Within GFN1-xTB (tight binding), AlGaAsP in Pmm2 (periodic 4/4 multilayer) is found to have a volume per atom of 22 Å3/atom.